crystal; space group; theory; result
B2 ScCu; Pm-3m; PET-OMat-S (machine-learned potential); unit cell volume (Z = 1) 34.34 Å³
tetragonal BaLaMnO4; I4mm; DFT (r2SCAN); unit cell volume (14 atoms) 201.1 Å³
Cd2Hg2SSe2Te; C2; hybrid DFT (HSE06); "volume of the conventional unit cell 475.3 Å³; number of formula units Z 2"
Na2LuMoO4(PO4); Ibca; DFT (r2SCAN); conventional cell volume (104 atoms) 1453 Å³
hexagonal Cr2Nb2C3Sn; P63/mmc; DFT-PBE; "volume of the unit cell 197.9 Å³; number of formula units Z 2; volume per atom 12.37 Å³"
tetragonal NaLi2AgI4; I-4; hybrid DFT (HSE06); conventional cell volume (Z = 2) 581.6 Å³
tetragonal Ag2MoTe4; I-42m; rev-vdW-DF2; "unit cell volume 428.6 Å³; number of formula units Z 2"
tetragonal CsRbH2I4; I422; PBEsol+D3; "volume of the unit cell 607.6 Å³; number of atoms in the cell 16"